Compound & Symmetry & System & Functional & Remark & Result & experimental value \\
\hline
orthorhombic WO$_{2}$F$_{2}$ & Pmc2$_{1}$, No. 26 & - & r2SCAN and r2SCAN+rVV10 & - & refractive indices for light polarised (along a) 1.383; refractive indices for light polarised (along b) 1.719; refractive indices for light polarised (along c) 1.744 & - \\
tetragonal V$_{3}$Ag$_{2}$ & I4/mmm, No. 139 & Fe at the vanadium position (8-fold site), 1/15 substitution & MS-PBEl & - & density of states within about 0.4 eV of the Fermi level 0.890 states/eV per atom & - \\
tetragonal CuCoFeF$_{6}$ & P4$_{2}$nm, No. 102 & - & r2SCAN+U & - & energy above hull 27 meV/atom; density 4.63 g/cm³ & - \\
rhombohedral Ag$_{6}$InGa$_{8}$ & R$\bar{3}$, No. 148 & neutral Ag-on-Ga antisite (9-fold site), 30-site supercell & r²SCAN & doubtful & density of states within about 0.4 eV of the Fermi level 0.274 states/eV per atom & - \\
orthorhombic La$_{2}$HfO$_{5}$ & Pnma, No. 62 & 300 K & r²SCAN & - & frequency below which heat is carried (50%) 46 cm-1; frequency below which heat is carried (90%) 335 cm-1 & - \\
monoclinic V$_{5}$Se$_{8}$ & C2/m, No. 12 & - & r²SCAN & - & mean Bader charge (V) 1.38 e; mean Bader charge (Se) -0.86 e & - \\
orthorhombic Ca$_{3}$Te$_{2}$Se & Immm, No. 71 & n-type carriers & r2SCAN+SOC & - & Seebeck coefficient at 300 K (doping 1e+18 per cm³) -490 μV/K; Seebeck coefficient at 300 K (doping 1e+19 per cm³) -295 μV/K; Seebeck coefficient at 300 K (doping 1e+20 per cm³) -122 μV/K; Seebeck coefficient at 300 K (doping 1e+21 per cm³) -29 μV/K & - \\
Cd3SeF4 & Cc & - & r²SCAN & - & calculated least direct gap 2.18 eV & - \\
tetragonal Co$_{4}$Ni & I4/m, No. 87 & - & r²SCAN & - & mean phonon frequency (Co) 198 cm-1; mean phonon frequency (Ni) 201 cm-1 & - \\
triclinic C$_{14}$H$_{24}$Ag$_{2}$F$_{4}$O$_{4}$S$_{4}$ & P$\bar{1}$, No. 2 & - & r2SCAN+SOC & - & r2SCAN gap with the coupling 3.78 eV & - \\
orthorhombic CuTe(001) on a monoclinic As$_{2}$Se$_{3}$(010) substrate & - & - & r2SCAN+rVV10 with HSE06 band edges & this method failed a lab check: a barrier's change between two metals on one substrate & electron barrier 1.21 eV; hole barrier 0.758 eV & - \\
tetragonal MgV$_{4}$Ru$_{5}$ & P4/mmm, No. 123 & - & r²SCAN & - & shear modulus 106 GPa; Young's modulus 273 GPa & - \\
hexagonal Pt$_{2}$SbTe$_{2}$ & P6$_{3}$/mmc, No. 194 & - & r2SCAN+D4 & - & bulk modulus 63 GPa & - \\
orthorhombic AgTe & Pnma, No. 62 & - & r2SCAN0 & - & calculated least direct gap 1.66 eV & band gap 0.73 eV (orthorhombic) \\
orthorhombic Ba$_{2}$InTiSe$_{5}$ & Cmc2$_{1}$, No. 36 & - & r2SCAN+rVV10 & - & gap slope with pressure -5.7 meV/GPa; calculated gap slope with log volume 0.24 eV; calculated least direct gap slope with log volume 0.52 eV; log moment slope with log volume 0.20; hydrostatic bulk modulus 42.3 GPa & - \\
tetragonal WMnPt$_{2}$ & P4/mmm, No. 123 & - & r²SCAN & - & calculated band gap with spin-orbit coupling 0.00 eV & - \\
orthorhombic HfIrZn & Cmcm, No. 63 & - & r²SCAN & - & mean Bader charge (Hf) 1.77 e; mean Bader charge (Ir) -1.91 e; mean Bader charge (Zn) 0.14 e & - \\
tetragonal ScFeIn$_{5}$ & P4/mmm, No. 123 & - & r²SCAN & - & largest spin moment within a sphere 2.54 μB & - \\
rhombohedral Cd$_{3}$Be$_{2}$S$_{4}$Te & R3m, No. 160 & - & HISS+SOC & - & calculated smallest direct gap 1.962 eV & - \\
orthorhombic ScMgPd$_{2}$Al$_{4}$ & Amm2, No. 38 & - & r²SCAN & - & formation energy -0.7 eV per atom & - \\
monoclinic NaZn$_{2}$GaCl$_{6}$ & C2/c, No. 15 & - & r2SCAN+rVV10 & - & hole mass (at 15° from the normal to the bc plane) 1.1 m_e; hole mass (along b) 5.2 m_e; hole mass (at 15° from c) 17 m_e & - \\
cubic Ti$_{3}$Sn(321) & Pm$\bar{3}$n, No. 223 & - & r²SCAN & - & surface energy 1.8 J/m² & - \\
Cu6GaO8 & Fm-3m & - & r²SCAN & - & shear modulus 27.1 GPa; Young's modulus 76.8 GPa; Poisson ratio 0.42; density 5.26 g/cm³; hydrostatic bulk modulus 156 GPa; universal anisotropy index 1.1 & - \\
In(101)/4H-structured SiC(10$\bar{1}$0) interface & - & - & r2SCAN+rVV10 & this method failed its lab check & work of separation 2.18 J/m²; work of adhesion (at most twice the metal's surface energy) 1.03 J/m²; contact angle 0 degrees & In on SiC: work of adhesion 0.175 J/m² (1073 K, liquid metal) \\
orthorhombic YRh$_{2}$P & Cmcm, No. 63 & - & r²SCAN & - & reflectance (450 nm) 51 %; reflectance (550 nm) 52 %; reflectance (633 nm) 56 %; reflectance (650 nm) 56 % & - \\
Mg2TiIr5B2 & P4/mbm & (110) surface, ending in half a plane of Ti over MgIr2 & r²SCAN & - & surface energy 2.4 J/m² & - \\
rhombohedral Zr$_{2}$Ni$_{15}$Zn$_{2}$ & R$\bar{3}$m, No. 166 & - & r²SCAN & - & formation energy -0.2 eV per atom & - \\
rhombohedral Zn$_{2}$In$_{2}$S$_{5}$ & R3m, No. 160 & - & HSE06+SOC & - & undoped conductivity over relaxation time (600 K) 0.0011 ×10¹⁸ per Ω m s; undoped conductivity over relaxation time (900 K) 0.029 ×10¹⁸ per Ω m s & - \\
2H-SiC & - & - & PBEsol, with HSE06's band energies & - & weighted hole mobility, the mobility times the density-of-states mass to the power 3/2 300 cm²/(V s); hole mobility in the basal plane, where the crystal is tetragonal, trigonal or hexagonal 150 cm²/(V s) & - \\
hexagonal TiWRh$_{6}$ & P$\bar{6}$m2, No. 187 & - & r²SCAN & - & plasma frequency 5.02 eV; rms Fermi velocity 4.71 ×10⁵ m/s; resistivity times mean free path 9.67 ×10⁻¹⁶ Ω m²; lowest plasma frequency 4.96 eV; highest plasma frequency 5.15 eV; resistivity times mean free path along best axis 8.92 ×10⁻¹⁶ Ω m² & - \\
trigonal In$_{2}$Se & P$\bar{3}$m1, No. 164 & - & optB86b-vdW & - & volume 28 Å³ per atom & - \\
monoclinic Li$_{2}$Ti$_{3}$O$_{7}$ & P2$_{1}$/m, No. 11 & n-type carriers & HSE06+SOC & - & Seebeck coefficient at 600 K (doping 1e+18 per cm³) -737 μV/K; Seebeck coefficient at 600 K (doping 1e+19 per cm³) -538 μV/K; Seebeck coefficient at 600 K (doping 1e+20 per cm³) -341 μV/K; Seebeck coefficient at 600 K (doping 1e+21 per cm³) -154 μV/K & - \\